Computed values

With r²SCAN, we obtain for InSrBa (F-43m) a volume of the unit cell (12 atoms) of 568.9 Å³.
Calculations on VCrO3 (R-3) with r2SCAN+U yield a cell volume (hexagonal axes) of 297.9 Å³ and a number of atoms in the cell of 30.
Calculations on PtNa2Se2 (Cmc21) with SevenNet-0 (machine-learned potential) yield a cell volume of 466.6 Å³ and a number of atoms in the cell of 20.
With r2SCAN+U, we obtain for VMg2O3 (C2/m) a cell volume V of 229.2 Å³, a number of atoms in the cell of 24 and a volume per atom of 9.550 Å³.
Calculations on orthorhombic perovskite FeTbO3 with r2SCAN+D4 yield a conventional cell volume of 224.0 Å³ and a number of atoms in the cell of 20.
With PET-MAD-S 1.6+D3(BJ) (machine-learned potential), we obtain for wurtzite CuBr a cell volume of 88.44 Å³ and a number of formula units Z of 2.
Calculations on Ge4SeTe3 (P4/mmm) with r²SCAN yield a conventional cell volume of 204.3 Å³ and a number of formula units Z of 1.
With r²SCAN, we obtain for Na2TiO3 (C2/m) a volume of the unit cell of 266.9 Å³ and a number of atoms in the cell of 24.
Calculations on YSi2 (Fm-3m) with DFT-LDA yield a unit cell volume (Z = 4) of 269.2 Å³.
Calculations on Ti2ScN (P63/mmc) with GGA-PBEsol yield a unit cell volume (Z = 2) of 117.1 Å³ and a volume per atom of 14.63 Å³.
With r²SCAN, we obtain for Th2IrS (Cmcm) a cell volume V (Z = 4) of 382.7 Å³.
With r²SCAN, we obtain for V3(PO4)2 (P21/c) a unit-cell volume of 299.0 Å³ and a number of formula units Z of 2.